Simulation summary

Cu₂Rh₂LaSm (Imm2) was studied in PBEsol, where its unit-cell volume equals 207.2 Å³, its number of atoms in the cell equals 12 and its volume per atom equals 17.26 Å³. Within r2SCAN+rVV10, BiZr₂Sc (I4̄) is found to have a cell volume (32 atoms) of 769.9 Å³ and a volume per atom of 24.06 Å³. Mg3ZnS4 (P-43m) was studied in r2SCAN+rVV10, where its unit-cell volume equals 173.3 Å³, its number of atoms in the cell equals 8 and its volume per atom equals 21.66 Å³. Within optPBE-vdW, GaInSb₂P₄ (Amm2) is found to have a cell volume V of 362.6 Å³ and a number of atoms in the cell of 16. Al₃Cu₂Ru (P4/mmm) was studied in r2SCAN, where its volume of the unit cell equals 78.49 Å³ and its number of formula units Z equals 1. Ga₃AlP₄ (P4̄3m) was studied in GFN1-xTB (tight binding), where its unit cell volume equals 177.7 Å³ and its number of formula units Z equals 1. BaSnF6 (R-3m) was studied in PET-MAD-S 1.6 (machine-learned potential), where its cell volume V (hexagonal axes) equals 363.2 Å³, its number of formula units Z equals 3 and its volume per atom equals 15.13 Å³. Within PBEsol, alpha-aluminum orthophosphate is found to have a volume of the conventional unit cell of 237.0 Å³ and a number of formula units Z of 3. Within PBEsol, HfLi₈O₆ (R3̄) is found to have a cell volume (hexagonal axes, 45 atoms) of 391.8 Å³ and a volume per atom of 8.706 Å³. Within PET-MAD-S 1.6 (machine-learned potential), zinc fluorotitanate (ZnTiF₆) (C2/m) is found to have a unit cell volume (16 atoms) of 216.6 Å³ and a volume per atom of 13.53 Å³. Within r2SCAN, Y4Ag3Ga (R-3m) is found to have a unit cell volume (hexagonal axes) of 567.1 Å³ and a number of atoms in the cell of 24. Within HSE06, In₄CdLi₃La₄Mg₄ (P4̄3m) is found to have a cell volume V (16 atoms) of 408.5 Å³. Within rMS-RPBEl, Cu₆PtCo (P6̄m2) is found to have a unit cell volume of 96.50 Å³ and a number of formula units Z of 1. In₃Ta (I4/mmm) was studied in optB86b-vdW, where its volume of the unit cell equals 166.1 Å³ and its number of atoms in the cell equals 8. Within MACE-MPA-0 (machine-learned potential), Cu₂AgCo (P6/mmm) is found to have a volume of the unit cell (Z = 3) of 199.5 Å³ and a volume per atom of 16.63 Å³. Within r2SCAN+rVV10, LuInV2O8 (I-4m2) is found to have a unit-cell volume (Z = 2) of 297.1 Å³. ZnCu₂O₄ (I4₁/amd) was studied in CHGNet 0.3.0 (machine-learned potential), where its unit-cell volume equals 320.1 Å³, its number of formula units Z equals 4 and its volume per atom equals 11.43 Å³. PbU (Pm3̄m) was studied in HSE03, where its unit cell volume equals 55.80 Å³, its number of atoms in the cell equals 2 and its volume per atom equals 27.90 Å³. Within optB88-vdW, AlTl₂MgCa (I4̄m2) is found to have a unit cell volume (10 atoms) of 264.7 Å³. MoTa₃ (Immm) was studied in EAM (force field), where its unit cell volume (8 atoms) equals 138.9 Å³. W2MoSi6 (I4/mmm) was studied in PBEsol, where its unit cell volume (18 atoms) equals 240.3 Å³. PdFe₄Cr (F4̄3m) was studied in HSE06, where its unit cell volume (24 atoms) equals 336.7 Å³. TlKSi (P6̄m2) was studied in r2SCAN, where its cell volume V equals 96.40 Å³ and its number of atoms in the cell equals 3. Within optB86b-vdW, AlNF (C2/m) is found to have a unit-cell volume of 254.6 Å³, a number of atoms in the cell of 12 and a volume per atom of 21.22 Å³. Within PBEsol, ScMgTe₂I (P2/m) is found to have a cell volume of 142.4 Å³ and a number of atoms in the cell of 5. α-germanium(II) selenide (Pnma) was studied in rev-vdW-DF2, where its unit cell volume equals 188.7 Å³ and its number of atoms in the cell equals 8. Within PET-MAD-S 1.6 (machine-learned potential), AlIn₂P₂As (P3m1) is found to have a unit cell volume (6 atoms) of 148.6 Å³. Within PET-OMAD-S+D3(BJ) (machine-learned potential), Al₈Te₂Se₃S₃ (Cm) is found to have a volume of the conventional unit cell of 755.6 Å³ and a number of atoms in the cell of 32. Ru₁₀Er₁₀C₁₉ (Cm) was studied in r2SCAN, where its unit-cell volume (Z = 2) equals 973.4 Å³. AlWTi₂ (Fm3̄m) was studied in PET-OMAD-S (machine-learned potential), where its unit cell volume (Z = 4) equals 248.1 Å³ and its volume per atom equals 15.51 Å³. Within r2SCAN, Pd₂RhCo₂ (I4/mmm) is found to have a unit-cell volume (10 atoms) of 133.7 Å³. Within HSE06, Ni₂ZnCa₂ (C2/m) is found to have a unit-cell volume (Z = 2) of 194.3 Å³.